According to r²SCAN + spin-orbit coupling, positive charge carriers (holes) in Cd3ZnTe4 (I-42m) has a (PF/τ)_max (300 K) of 5.7 ×10¹⁰ W/(m K² s), a (PF/τ)_max (600 K) of 16 ×10¹⁰ W/(m K² s) and a (PF/τ)_max (900 K) of 31 ×10¹⁰ W/(m K² s).
At the r²SCAN level, Sc4Rh2InGa (R-3m) shows a Sc-3d N(EF) per eV per Sc atom of 0.49, a Rh-4d N(EF) per eV per Rh atom of 0.50, an In-5s N(EF) per eV per In atom of 0.048, an In-5p N(EF) per eV per In atom of 0.32, a Ga-4s N(EF) per eV per Ga atom of 0.035 and a Ga-4p N(EF) per eV per Ga atom of 0.40.
At the HSE06 + spin-orbit coupling level, electrons as charge carriers in Ba2Ca2Sb2S (I4/mmm) shows a (PF/τ)_max (300 K) of 2.8 ×10¹⁰ W/(m K² s), a (PF/τ)_max (600 K) of 7.7 ×10¹⁰ W/(m K² s) and a (PF/τ)_max (900 K) of 13 ×10¹⁰ W/(m K² s).
According to PET-OMat-S (machine-learned potential), Ti6O (P-31m) has a minimum optical phonon frequency ω_min at the Γ point (imaginary modes negative) of 149.8 1/cm.
At the r²SCAN level, Cu6PS5Br (R3c) shows a Vzz at the P nucleus of -0.154 ×10²¹ V/m², an EFG asymmetry (P) of 0.00, a Vzz at the Br nucleus of -14.8 ×10²¹ V/m², an EFG asymmetry (Br) of 0.00, a magnitude of e²qQ/h at the Br site of 111 MHz and a highest nuclear quadrupole resonance frequency of bromine of 55.3 MHz.
At the r²SCAN+rVV10 level, the emplectite BiCuS2 (001)/orthorhombic Ag2GeS3 (010) interface shows a separation work of 0.740 J m⁻², a shortest interfacial contact distance of 2.28 Å and an interfacial dipole energy of -0.361 eV.
According to r²SCAN, rock-salt strontia (Fm-3m) has a largest principal value of the r2SCAN BTE lattice thermal conductivity tensor at 300 K of 13.47 W/m·K.
At the r²SCAN level, olivine-type NaTmGeO4 shows a per-atom electron population of the occupied Tm(5d) states of 1.2, an occupied Tm 5d band center relative to the valence band maximum of -2.32 eV, a per-atom electron population of the occupied Ge(4s) states of 0.5, an occupied Ge 4s band center relative to the valence band maximum of -6.14 eV, a per-atom electron population of the occupied Ge(4p) states of 1.0 and an occupied Ge 4p band center relative to the valence band maximum of -3.35 eV.
According to PBEsol, Pt2Ni3Pb4 (P3m1) ((0001)-plane biaxial strain: -2.25%) has a density of states N(E) averaged over approximately EF ± 0.2 eV of 0.524 states/eV per atom, a strain energy of 13.21 meV per atom and a mean biaxial stress (tension positive) of -5.095 GPa.
According to r²SCAN, ZnSeBr4 (I-4) has a magnetization M of 0.00 μ_B/atom.
According to r²SCAN, the (011) surface of SrCa3Sn2 (Pmc21) (terminated by Ca over Sn and Ca and, on the other side, terminated by Sr over CaSn) has an average surface formation energy of 0.80 J m⁻² and an isotropic part of the mean tensile surface stress of 0.1 N/m.
According to HSE06+D3, rock-salt calcium selenide has a volume per atom of 24.8 Å³ per atom.